Within r2SCAN+rVV10, Br6 Ga2 Sc1 Tl1 in R3 is found to have an energy above hull of 122 meV/atom, a cohesive energy of 3.28 eV/atom, a density of 4.36 g/cm³ and a formation energy with spin-orbit coupling of -1.108 eV/atom.
Ba1 Bi2 Mo4 O16 in C2/c was studied in r2SCAN meta-GGA, where its elastic constant (C44) equals 26.6 GPa, its elastic constant (C55) equals 25.5 GPa, its elastic constant (C66) equals 28.8 GPa, its elastic constant (C15) equals -6.1 GPa, its elastic constant (C25) equals 2.1 GPa and its elastic constant (C35) equals 5.9 GPa.
Within r2SCAN+rVV10 with the gap of HSE06, with independent particles, Cd4 S1 Te3 in Pmn2_1 is found to have a film's extinction coefficient k at 248 nm of 1.85 and a film's refractive index n at 248 nm of 2.56.
Within r2SCANh, diamond cubic silicon is found to have a Debye temperature of 666 K. Measurements on it find a Debye temperature of 625 K (approximate value).
Within r2SCAN+U, CrSb(SeO3)4 in P21/c is found to have an energy above hull of 0.0 meV/atom, a density of 4.36 g/cm³ and a formation energy with spin-orbit coupling of -1.232 eV/atom.
Within optB88-vdW, a Pd8 Pt2 Sn1(001) slab in C2/m (5.9 Å film) (remark: doubtful: it includes the strain energy of another functional's geometry) is found to have a surface energy of 2.14 J/m2.
Within r2SCAN meta-GGA, Mo1 Ni1 Zr2 in P4/mmm is found to have an electrons per atom (filled shells, Zr 4d) of 3.1, a band centre from the Fermi level (filled shells, Zr 4d) of -2.04 eV, an electrons per atom (filled shells, Mo 4d) of 5.4, a band centre from the Fermi level (filled shells, Mo 4d) of -1.60 eV, an electrons per atom (filled shells, Ni 3d) of 8.8 and a band centre from the Fermi level (filled shells, Ni 3d) of -2.11 eV.
Within HSE06 hybrid DFT, As1 In1 Zr2 in Cm is found to have a density of states within about 0.4 eV of the Fermi level of 0.401 states/eV per atom.
Within rVV10, C28H22O2S4 in P2_1/c (remark: without LO-TO splitting) is found to have a highest zone-center phonon of 3158 cm-1.
cubic TiN (100) grown on cubic RbAu (100), coincidence cell 3 was studied in r2SCAN+rVV10, where its shortest distance across equals 2.71 Å and its interface dipole equals -1.32 eV.
Within r2SCAN+rVV10, BaPbSnBr6 in P42nm is found to have an electrons per atom (filled shells, Ba 5p) of 6.0, a band centre from the valence band top (filled shells, Ba 5p) of -12.29 eV, an electrons per atom (filled shells, Pb 6s) of 2.0, a band centre from the valence band top (filled shells, Pb 6s) of -7.06 eV, an electrons per atom (filled shells, Pb 6p) of 1.3 and an electrons per atom (filled shells, Sn 5s) of 2.0.
Ba1 C1 Ca1 F2 O3 in P6_3/mmc was studied in r2SCAN+D4, where its hole mass (harmonic mean over directions) equals 1.326 m_e.
Within r2SCAN with spin–orbit coupling, CB electrons in SrMgF4 (strontium magnesium fluoride) in Cmc2_1 is found to have a Seebeck coefficient at 900 K (doping 1e+18 per cm³) of -564 μV/K, a Seebeck coefficient at 900 K (doping 1e+19 per cm³) of -367 μV/K and a Seebeck coefficient at 900 K (doping 1e+20 per cm³) of -180 μV/K.
Within r2SCAN with HSE06 band edges, a native lithium interstitial (Li_i) in Li1 Se2 Tb1 in R-3m (in the growth that favours it most) is found to have a formation energy with Fermi level at valence band top (charge +1) of -1.55 eV and a formation energy with Fermi level at valence band top (charge 0) of 0.73 eV.
Within HSE06 hybrid DFT, a sulfur-for-phosphorus substitution (SP) in La1 O1 P1 Zn1 in P4/nmm is found to have a transition level above valence band (+1/0) of 1.43 eV and a transition level below conduction band (+1/0) of 0.00 eV.
Within r2SCAN meta-GGA, Ba2 Bi1 Np1 O6 in C2/m is found to have an electron mass (at 23° from the normal to the ab plane) of 14 m_e and an electron mass (along b) of 18 m_e.